We ran DFT-r2SCAN on Ag2CdSnSe2S2 (C2) and found that its hole polaron binding energy (Fröhlich model) is 17 meV and its Fröhlich polaron binding energy E_p (electron) is 6 meV.
We ran DFT-r2SCAN on Pd14AuSn (Amm2) and found that its Pd–Au nearest-neighbor distance is 2.77 Å, its first-neighbor distance r(Pd–Pd) is 2.77 Å and its Pd–Sn nearest-neighbor distance is 2.78 Å.
When Fe(PO₄)F (C2/c, no. 15) (at 600 kelvin) is calculated with r2SCAN+U, the median mean free path (MFP) of heat-conducting phonons is 5.4 nm, the median speed of heat-carrying phonons is 3.0 km s⁻¹ and the median lifetime of the phonons responsible for heat conduction is 1.6 ps.
We ran r2SCAN+U on CeY2PuO8 (Pmmm) and found that its volume per atom is 12.7 A^3/atom.